* La3Ir2PdSn3 (P-62m): r²SCAN field gradient Vzz (Sn) 10.7 ×10²¹ V/m², field gradient's asymmetry (Sn) 0.08
* P14SnZn (Pnma): HSE undoped Seebeck coefficient (900 K) -468 μV/K
* Ca2Pt (P-62m): r²SCAN interband ε2 (3 eV) 5.4, interband ε2 (5 eV) 5.9
* TaIrSi (P21/m): r²SCAN states at Fermi level with spin-orbit coupling 0.29 per eV per atom, cohesive energy with spin-orbit coupling 7.01 eV/atom